Simulation summary

GaAlN2 (P3m1) by SevenNet-l3i5 (machine-learned potential) -> cell volume 89.36 Å³, number of atoms in the cell 8
Ag4TiTe4 (Ama2) by r2SCAN+rVV10 -> cell volume (36 atoms) 897.8 Å³
Hf₆Zn₄InPb (I4/mmm) by MACE-MPA-0 (machine-learned potential) -> cell volume 469.8 Å³, number of formula units Z 2
NbO₂ (niobium(IV) oxide) (P6₃/mmc) by r2SCAN+D3(BJ) -> cell volume 146.9 Å³, number of formula units Z 4, volume per atom 12.24 Å³
MnAu₂ (I4/mmm) by PBE -> cell volume (Z = 2) 101.5 Å³
Ce₂Ag₂O₂TeS (Imma) by MACE-MPA-0 (machine-learned potential) -> cell volume 639.2 Å³, number of atoms in the cell 32
LaAlWO₆ (P312) by r2SCAN -> cell volume 115.2 Å³, number of formula units Z 1
SrAcMnFeO₆ (P4/nmm) by r2SCAN+U -> cell volume (20 atoms) 238.4 Å³